Calculated properties

When wurtzite CdSe (space group P63mc) is calculated with r2SCAN+rVV10, the avg. Bader charge (Cd) is 0.82 e and the avg. Bader charge (Se) is -0.82 e.

We ran r²SCAN on LaRh2Zn3 (space group P6/mmm) and found that its avg. Bader charge (La) is 1.48 e, its avg. Bader charge (Rh) is -0.81 e and its avg. Bader charge (Zn) is 0.04 e.

When Mg3ZrCu8 (space group P3m1) is calculated with r²SCAN, the avg. Bader charge (Mg) is 1.56 e, the avg. Bader charge (Zr) is 1.39 e and the avg. Bader charge (Cu) is -0.76 e.

When K2CuAs (space group Cmcm) is calculated with r2SCAN+rVV10, the avg. Bader charge (K) is 0.74 e, the avg. Bader charge (Cu) is -0.16 e and the avg. Bader charge (As) is -1.32 e.

When NiBi4 (space group P4/nbm) is calculated with r2SCAN+rVV10, the avg. Bader charge (Ni) is -0.24 e and the avg. Bader charge (Bi) is 0.06 e.

We ran r²SCAN on Ti5Sn3Si (space group P63/mcm) and found that its avg. Bader charge (Ti) is 1.10 e, its avg. Bader charge (Sn) is -1.39 e and its avg. Bader charge (Si) is -1.33 e.

When Nb6AlSn (space group Amm2) is calculated with r²SCAN, the avg. Bader charge (Nb) is 0.20 e, the avg. Bader charge (Al) is -0.19 e and the avg. Bader charge (Sn) is -0.98 e.

We ran r²SCAN on La6Ru3Au (space group P21/m) and found that its avg. Bader charge (La) is 1.13 e, its avg. Bader charge (Ru) is -1.77 e and its avg. Bader charge (Au) is -1.46 e.

When NpZrO3 (space group Pmc21) is calculated with r2SCAN+U, the avg. Bader charge (Np) is 1.97 e, the avg. Bader charge (Zr) is 2.20 e and the avg. Bader charge (O) is -1.39 e.

We ran r²SCAN on Co3Rh5 (space group Cmmm) and found that its avg. Bader charge (Co) is 0.42 e and its avg. Bader charge (Rh) is -0.25 e.

We ran r²SCAN on Ce2PH2Cl (space group P-3m1) and found that its avg. Bader charge (Ce) is 1.77 e, its avg. Bader charge (P) is -1.53 e, its avg. Bader charge (H) is -0.61 e and its avg. Bader charge (Cl) is -0.79 e.

When K2C6O4Br2·2H2O (space group P21/c) is calculated with r2SCAN+rVV10, the avg. Bader charge (K) is 0.89 e, the avg. Bader charge (H) is 0.61 e, the avg. Bader charge (C) is 0.57 e, the avg. Bader charge (O) is -1.25 e and the avg. Bader charge (Br) is -0.10 e.

We ran r2SCAN+U on GdCoTeO6 (space group P-31c) and found that its avg. Bader charge (Gd) is 2.30 e, its avg. Bader charge (Co) is 1.54 e, its avg. Bader charge (Te) is 3.43 e and its avg. Bader charge (O) is -1.21 e.

We ran r²SCAN on TiNb4Zn (space group P4/mmm) and found that its avg. Bader charge (Ti) is 0.85 e, its avg. Bader charge (Nb) is -0.05 e and its avg. Bader charge (Zn) is -0.65 e.

We ran r2SCAN+rVV10 on RbHg2F (space group Cmcm) and found that its avg. Bader charge (Rb) is 0.86 e, its avg. Bader charge (Hg) is 0.01 e and its avg. Bader charge (F) is -0.88 e.